Computed values

C14H10ClN3Pt (C2/c) was studied in r2SCAN+rVV10, where its electrons per atom (filled shells, H 1s) equals 0.7, its band centre from the valence band top (filled shells, H 1s) equals -6.62 eV, its electrons per atom (filled shells, Cl 3p) equals 5.6 and its band centre from the valence band top (filled shells, Cl 3p) equals -2.38 eV.
Within r2SCAN meta-GGA, FeCuSn4 (I4/mcm) is found to have an electrons per atom (filled shells, Fe 3d) of 6.9, a band centre from the Fermi level (filled shells, Fe 3d) of -2.34 eV, an electrons per atom (filled shells, Cu 3d) of 9.8, a band centre from the Fermi level (filled shells, Cu 3d) of -3.29 eV, an electrons per atom (filled shells, Sn 5s) of 1.5 and a band centre from the Fermi level (filled shells, Sn 5s) of -7.19 eV.
Within r2SCAN+rVV10, Zn2SiTe4 (P-42m) is found to have an electrons per atom (filled shells, Zn 3d) of 10, a band centre from the valence band top (filled shells, Zn 3d) of -7.22 eV, an electrons per atom (filled shells, Si 3p) of 2.5, an electrons per atom (filled shells, Te 5s) of 1.9, a band centre from the valence band top (filled shells, Te 5s) of -11.07 eV and an electrons per atom (filled shells, Te 5p) of 4.6.
Within r2SCAN meta-GGA, YInGe (Cmcm) is found to have an electrons per atom (filled shells, Ge 4s) of 1.4, a band centre from the Fermi level (filled shells, Ge 4s) of -8.42 eV, an electrons per atom (filled shells, Ge 4p) of 3.0 and a band centre from the Fermi level (filled shells, Ge 4p) of -2.59 eV.
Within r2SCAN meta-GGA, YIrAl4 (Cmcm) is found to have an electrons per atom (filled shells, Y 4d) of 2.2, a band centre from the Fermi level (filled shells, Y 4d) of -2.43 eV, an electrons per atom (filled shells, Ir 5d) of 8.3, a band centre from the Fermi level (filled shells, Ir 5d) of -3.37 eV, an electrons per atom (filled shells, Al 3p) of 2.1 and a band centre from the Fermi level (filled shells, Al 3p) of -3.45 eV.
Within r2SCAN meta-GGA, Cs2LiIr(CN)6 (Fm-3m) is found to have an electrons per atom (filled shells, N 2p) of 3.6 and a band centre from the valence band top (filled shells, N 2p) of -2.10 eV.
LaIr (Cmcm) was studied in r2SCAN meta-GGA, where its electrons per atom (filled shells, La 5d) equals 2.1, its band centre from the Fermi level (filled shells, La 5d) equals -2.27 eV, its electrons per atom (filled shells, La 4f) equals 0.2, its band centre from the Fermi level (filled shells, La 4f) equals -1.50 eV, its electrons per atom (filled shells, Ir 5d) equals 8.1 and its band centre from the Fermi level (filled shells, Ir 5d) equals -2.02 eV.
La3Ru2Pd2Ge4 (Immm) was studied in r2SCAN meta-GGA, where its electrons per atom (filled shells, Pd 4d) equals 9.3, its band centre from the Fermi level (filled shells, Pd 4d) equals -3.32 eV, its electrons per atom (filled shells, Ge 4s) equals 1.3, its band centre from the Fermi level (filled shells, Ge 4s) equals -8.89 eV, its electrons per atom (filled shells, Ge 4p) equals 2.8 and its band centre from the Fermi level (filled shells, Ge 4p) equals -2.86 eV.
Within r2SCAN meta-GGA, Ba4BiInO8 (Cmmm) is found to have an electrons per atom (filled shells, Ba 5p) of 5.9, a band centre from the valence band top (filled shells, Ba 5p) of -10.82 eV, an electrons per atom (filled shells, Bi 6s) of 1.0, a band centre from the valence band top (filled shells, Bi 6s) of -8.65 eV, an electrons per atom (filled shells, Bi 6p) of 1.1 and a band centre from the valence band top (filled shells, Bi 6p) of -3.98 eV.
C9H8F7NSi (P-1) was studied in r2SCAN+rVV10, where its electrons per atom (filled shells, C 2p) equals 2.5, its band centre from the valence band top (filled shells, C 2p) equals -5.76 eV, its electrons per atom (filled shells, F 2p) equals 5.2 and its band centre from the valence band top (filled shells, F 2p) equals -6.88 eV.
CaScNpO6 (P-31c) was studied in r2SCAN meta-GGA, where its electrons per atom (filled shells, O 2p) equals 4.7 and its band centre from the valence band top (filled shells, O 2p) equals -2.01 eV.
Within r2SCAN meta-GGA, TaPd9Sn2 (P4/mmm) is found to have an electrons per atom (filled shells, Ta 5d) of 3.6, a band centre from the Fermi level (filled shells, Ta 5d) of -3.91 eV, an electrons per atom (filled shells, Pd 4d) of 9.3, a band centre from the Fermi level (filled shells, Pd 4d) of -3.50 eV, an electrons per atom (filled shells, Sn 5s) of 1.4 and a band centre from the Fermi level (filled shells, Sn 5s) of -8.07 eV.
Ba3YbTa2O9 (P-3m1) was studied in r2SCAN meta-GGA, where its electrons per atom (filled shells, Ba 5p) equals 5.9, its band centre from the Fermi level (filled shells, Ba 5p) equals -14.46 eV, its electrons per atom (filled shells, Yb 5d) equals 1.0, its band centre from the Fermi level (filled shells, Yb 5d) equals -5.98 eV and its electrons per atom (filled shells, Yb 4f) equals 13.7.
LaSc3Fe (Pm-3m) was studied in r2SCAN meta-GGA, where its electrons per atom (filled shells, La 5d) equals 2.6, its band centre from the Fermi level (filled shells, La 5d) equals -1.21 eV, its electrons per atom (filled shells, La 4f) equals 0.1, its band centre from the Fermi level (filled shells, La 4f) equals -0.69 eV, its electrons per atom (filled shells, Sc 3d) equals 1.7 and its band centre from the Fermi level (filled shells, Sc 3d) equals -1.31 eV.
Within r2SCAN meta-GGA, Mg2AlSi (P21/m) is found to have an electrons per atom (filled shells, Al 3p) of 2.7, a band centre from the Fermi level (filled shells, Al 3p) of -3.57 eV, an electrons per atom (filled shells, Si 3p) of 3.9 and a band centre from the Fermi level (filled shells, Si 3p) of -3.16 eV.
Within r2SCAN meta-GGA, LaAgIn (Imm2) is found to have an electrons per atom (filled shells, In 5s) of 1.2, a band centre from the Fermi level (filled shells, In 5s) of -5.69 eV, an electrons per atom (filled shells, In 5p) of 2.4 and a band centre from the Fermi level (filled shells, In 5p) of -1.81 eV.
Within r2SCAN meta-GGA, La2Ir4CuGe3 (P-4m2) is found to have an electrons per atom (filled shells, La 5d) of 2.1, a band centre from the Fermi level (filled shells, La 5d) of -3.01 eV, an electrons per atom (filled shells, La 4f) of 0.2, a band centre from the Fermi level (filled shells, La 4f) of -2.09 eV, an electrons per atom (filled shells, Ir 5d) of 8.1 and a band centre from the Fermi level (filled shells, Ir 5d) of -2.92 eV.
Within r2SCAN+rVV10, La6RuBr10 (P-1) is found to have an electrons per atom (filled shells, La 5d) of 1.8, a band centre from the valence band top (filled shells, La 5d) of -3.11 eV, an electrons per atom (filled shells, La 4f) of 0.2, a band centre from the valence band top (filled shells, La 4f) of -2.86 eV, an electrons per atom (filled shells, Ru 4d) of 7.1 and a band centre from the valence band top (filled shells, Ru 4d) of -2.16 eV.
Within r2SCAN meta-GGA, Co4Ni (Immm) is found to have an electrons per atom (filled shells, Co 3d) of 7.7, a band centre from the Fermi level (filled shells, Co 3d) of -2.98 eV, an electrons per atom (filled shells, Ni 3d) of 8.8 and a band centre from the Fermi level (filled shells, Ni 3d) of -2.45 eV.
Within r2SCAN meta-GGA, Y2Rh2Ga (C2/c) is found to have an electrons per atom (filled shells, Ga 4p) of 2.3 and a band centre from the Fermi level (filled shells, Ga 4p) of -2.80 eV.
ScGa6Al (P4/mmm) was studied in r2SCAN meta-GGA, where its electrons per atom (filled shells, Sc 3d) equals 2.0, its band centre from the Fermi level (filled shells, Sc 3d) equals -2.01 eV, its electrons per atom (filled shells, Ga 4s) equals 1.1, its band centre from the Fermi level (filled shells, Ga 4s) equals -5.78 eV, its electrons per atom (filled shells, Ga 4p) equals 2.0 and its band centre from the Fermi level (filled shells, Ga 4p) equals -4.05 eV.
Within r2SCAN+rVV10, C12H12CoN8O2 (P21/c) is found to have an electrons per atom (filled shells, Co 3d) of 7.3, a band centre from the valence band top (filled shells, Co 3d) of -1.90 eV, an electrons per atom (filled shells, C 2p) of 2.6, a band centre from the valence band top (filled shells, C 2p) of -5.80 eV, an electrons per atom (filled shells, O 2p) of 4.6 and a band centre from the valence band top (filled shells, O 2p) of -4.86 eV.
Within r2SCAN+rVV10, Cs2Cu2PdBr6 (C2/m) is found to have an electrons per atom (filled shells, Cs 5p) of 6.0, a band centre from the valence band top (filled shells, Cs 5p) of -7.88 eV, an electrons per atom (filled shells, Cu 3d) of 9.8, a band centre from the valence band top (filled shells, Cu 3d) of -1.01 eV, an electrons per atom (filled shells, Pd 4d) of 9.0 and a band centre from the valence band top (filled shells, Pd 4d) of -2.46 eV.
C23H15BrO (P21) was studied in r2SCAN+rVV10, where its electrons per atom (filled shells, C 2p) equals 2.8, its band centre from the valence band top (filled shells, C 2p) equals -5.26 eV, its electrons per atom (filled shells, H 1s) equals 0.7, its band centre from the valence band top (filled shells, H 1s) equals -6.16 eV, its electrons per atom (filled shells, O 2p) equals 4.1 and its band centre from the valence band top (filled shells, O 2p) equals -4.95 eV.